First-principles data

| Crystal | Symmetry | System | Theory | Magnetic moment per atom [Bohr magnetons per atom] |
|---|---|---|---|---|
| rubidium thallium fluoride Rb3TlF6 | R-3 | - | r²SCAN | 0.0 |
| Na5NiSO2 | P4/mmm | +1% (100) biaxial strain | GGA-PBE | 0.1 |
| palladium gallium chloride PdGaCl5 | Pnna | - | r²SCAN | 0.0 |
| NaPt3SbTe5 | Cm | - | r²SCAN | 0.0 |